Simulation summary

- Zr3IrCoNiAl3 (space group No. 190): mBEEF volume of the unit cell (Z = 2) 288.5 Å³, volume per atom 16.03 Å³
- Ca2Ag6AlGa3 (space group P-6m2): HSE06 cell volume V 242.3 Å³, number of atoms in the cell 12, volume per atom 20.19 Å³
- MgCd2Ag3 (space group P-3m1): PBE unit-cell volume 114.5 Å³, number of formula units Z 1, volume per atom 19.09 Å³
- Ga2AsP (space group Cmmm): PBEsol cell volume V 360.6 Å³, number of atoms in the cell 16
- Os4Si3Ge (space group No. 146): HSE06 unit cell volume (hexagonal axes) 328.4 Å³, number of atoms in the cell 24, volume per atom 13.68 Å³
- Sc2SnTe (space group No. 166): r2SCAN+rVV10 volume of the unit cell (hexagonal axes, 12 atoms) 305.4 Å³, volume per atom 25.45 Å³
- perovskite RbMnF3: HSE06+D3 conventional cell volume (Z = 1) 75.20 Å³
- 2H-WSSe: PBE+D3(BJ) unit cell volume (6 atoms) 111.4 Å³
- half-Heusler YbNiBi: r2SCAN+rVV10 conventional cell volume (12 atoms) 264.2 Å³, volume per atom 22.02 Å³
- cubic HfO2: r2SCAN conventional cell volume (Z = 4) 129.4 Å³, volume per atom 10.79 Å³
- C14H28Li4O20 (space group No. 2): r2SCAN+rVV10 cell volume V (Z = 1) 571.6 Å³
- Mg27TeSe26 (space group No. 225): r2SCANh cell volume (216 atoms) 4452 Å³, volume per atom 20.61 Å³
- Mg2TiRu2 (space group No. 139): r2SCAN volume of the unit cell 160.3 Å³, number of formula units Z 2
- Li3TlSe3 (space group No. 221): PET-MAD-S 1.6 (machine-learned potential) unit cell volume 171.5 Å³, number of formula units Z 1
- MgHgSeTe (space group No. 160): LDA volume of the conventional unit cell (hexagonal axes) 358.0 Å³, number of formula units Z 3, volume per atom 29.84 Å³
- Pb2CdTe3 (space group P-3m1): LDA unit cell volume (6 atoms) 179.8 Å³
- Cs4CdIn2Cl12 (space group R-3m): PET-OMAD-S (machine-learned potential) cell volume V (hexagonal axes, 57 atoms) 1669 Å³
- IrNi2MgB (space group No. 123): HSE06 unit cell volume 59.98 Å³, number of atoms in the cell 5
- CaMnS2O8 (space group C2/m): PBEsol unit-cell volume (24 atoms) 308.7 Å³
- TlMgInI2Br4 (space group C2): PET-OMAD-S+D3(BJ) (machine-learned potential) unit cell volume 589.3 Å³, number of formula units Z 2, volume per atom 32.74 Å³
- NbMoS2Se2 (space group No. 187): PBE+D3(BJ) cell volume (Z = 1) 114.5 Å³
- GaAlN2 (space group No. 31): r2SCAN+rVV10 volume of the unit cell 86.72 Å³, number of atoms in the cell 8, volume per atom 10.84 Å³
- Ba3ZrTi2O9 (space group No. 38): r2SCAN+D3(BJ)-ATM unit cell volume 401.2 Å³, number of formula units Z 2, volume per atom 13.37 Å³
- HgZnC4N4S4 (space group No. 82): PBEsol unit cell volume 584.0 Å³, number of formula units Z 2